V4TiC4 (I4/m) / SG4 / volume of the conventional unit cell (Z = 2): 178.0 Å³
Pb2GeO4 (P1) / vdW-DF3-opt1 / conventional cell volume: 227.1 Å³ / number of formula units Z: 2
tetragonal SmNaO$_2$ (I4$_1$/amd) / SevenNet-l3i5 (machine-learned potential) / unit cell volume: 241.3 Å³ / number of atoms in the cell: 16 / volume per atom: 15.08 Å³
tetragonal Ir$_2$Sc$_3$Mg (P4/mmm) / PET-MAD-S 1.6 (machine-learned potential) / cell volume V (6 atoms): 115.5 Å³
Pb5SnS4Se2 (C2/m) / GGA-PBE / cell volume (24 atoms): 665.0 Å³ / volume per atom: 27.71 Å³
orthorhombic Al$_3$B$_3$N$_4$P$_2$ (Amm2) / PBE+D3(BJ) / conventional cell volume: 310.9 Å³ / number of formula units Z: 2
tetragonal Rh$_2$EuGe$_2$ (I4/mmm) / r²SCAN / unit cell volume (Z = 2): 183.5 Å³
antiferroelectric KCN / revTPSS / unit-cell volume: 140.6 Å³ / number of formula units Z: 2
rhombohedral AuMo$_2$C (R$\bar{3}$m) / r²SCAN / unit cell volume (hexagonal axes): 167.6 Å³ / number of atoms in the cell: 12
orthorhombic perovskite ScSmO$_3$ / revTPSS / unit-cell volume (20 atoms): 254.6 Å³
CuNi2TeO6 (P1) / r2SCAN+U / volume of the unit cell: 105.4 Å³ / number of formula units Z: 1 / volume per atom: 10.54 Å³
trigonal MoHfSi$_2$C$_4$ (P3m1) / GGA-PBEsol / cell volume V: 97.75 Å³ / number of atoms in the cell: 8
SrTa2O6 (C2/m) / r2SCAN+D3(BJ)+SOC / conventional cell volume (18 atoms): 261.6 Å³
trigonal InBi$_2$Te$_3$Cl$_3$ (P31m) / r2SCAN+rVV10 / unit cell volume (Z = 1): 286.3 Å³
Li4Bi2Te (Fmmm) / optB86b-vdW / unit cell volume: 706.2 Å³ / number of formula units Z: 4
CdZn2S2Se (P3m1) / SevenNet-0 (machine-learned potential) / volume of the conventional unit cell (Z = 2): 278.0 Å³
SmAgIn2 (P4/mmm) / r²SCAN / cell volume (4 atoms): 95.52 Å³
orthorhombic In$_3$PAs$_2$ (Imm2) / GFN1-xTB (tight binding) / volume of the conventional unit cell (Z = 2): 330.1 Å³
cubic KP$_6$ (Pm$\bar{3}$m) / N12 / volume of the conventional unit cell: 182.7 Å³ / number of formula units Z: 1 / volume per atom: 26.10 Å³
rhombohedral RuCoF$_6$ (R$\bar{3}$) / r²SCAN / cell volume V (hexagonal axes): 297.1 Å³ / number of formula units Z: 3
monoclinic Sn$_2$Ge$_3$Se$_2$S$_3$ (Cm) / GGA-PBEsol / conventional cell volume: 451.5 Å³ / number of formula units Z: 2 / volume per atom: 22.57 Å³
rhombohedral Ti$_3$CdZnO$_8$ (R3m) / GGA-PBEsol / unit cell volume (hexagonal axes): 464.2 Å³ / number of formula units Z: 3
tetragonal AuRb$_3$Br$_2$ (I4/mmm) / PET-OMat-S (machine-learned potential) / volume of the unit cell (Z = 2): 527.5 Å³
Pb4IBr7 (Cm) / GGA-PBEsol / unit-cell volume: 883.6 Å³ / number of formula units Z: 2
monoclinic HfAgRbTe$_3$ (P2$_1$/m) / HSE / unit cell volume: 397.9 Å³ / number of atoms in the cell: 12
C14H12N2O (P-1) / r2SCAN+rVV10 / unit cell volume (Z = 2): 554.5 Å³
monoclinic NiYO$_3$ (C2/m) / r2SCAN+U / unit cell volume (Z = 4): 211.4 Å³
rhombohedral YLaO$_3$ (R$\bar{3}$c) / MS2 / volume of the conventional unit cell (hexagonal axes): 459.7 Å³ / number of atoms in the cell: 30 / volume per atom: 15.32 Å³
Cs2Y2Hg2Se3S3 (Cm) / r²SCAN / unit cell volume: 738.2 Å³ / number of atoms in the cell: 24
tetragonal ThAsTe (I4/mmm) / r2SCAN+rVV10 / conventional cell volume (Z = 4): 326.0 Å³ / volume per atom: 27.17 Å³
CsCl-type AgMg / RPBE / unit cell volume (2 atoms): 38.64 Å³ / volume per atom: 19.32 Å³
rhombohedral InCdSbTe (R3m) / r2SCAN+rVV10 / volume of the unit cell (hexagonal axes): 416.2 Å³ / number of formula units Z: 3